{"formula": "Li2GeF6", "sg": "P-31m", "xc": "hybrid DFT (HSE06)", "unit cell volume (9 atoms) [Å³]": 88.65, "volume per atom [Å³]": 9.850}
{"formula": "orthorhombic NiC6N2H4Br2", "sg": "Pmc2_1", "xc": "r2SCAN+rVV10", "unit cell volume [Å³]": 415.8, "number of formula units Z": 2}
{"formula": "NbMoS2Se2", "sg": "P-6m2", "xc": "GFN1-xTB (tight binding)", "remark": "doubtful: it relaxed to a cell whose proportions differ from the given one's by over 8%", "unit cell volume [Å³]": 105.6, "number of atoms in the cell": 6, "volume per atom [Å³]": 17.61}
{"formula": "C40 TaGe2", "xc": "DFT (PBEsol)", "unit-cell volume (9 atoms) [Å³]": 142.3, "volume per atom [Å³]": 15.81}
{"formula": "rhombohedral potassium zinc phosphide K4ZnP2", "sg": "R-3m", "xc": "rev-vdW-DF2", "volume of the unit cell (hexagonal axes) [Å³]": 718.3, "number of atoms in the cell": 21}
{"formula": "rhombohedral Al2Ga3N2As3", "sg": "R3m", "xc": "hybrid DFT (HSE06)", "unit cell volume (hexagonal axes, Z = 3) [Å³]": 538.1}
{"formula": "WC-type WN", "xc": "PET-OMat-S (machine-learned potential)", "cell volume V (2 atoms) [Å³]": 20.72}
{"formula": "tetragonal tantalum telluride TaTe4", "sg": "P4/mcc", "xc": "DFT (PBE)", "unit-cell volume (10 atoms) [Å³]": 305.8}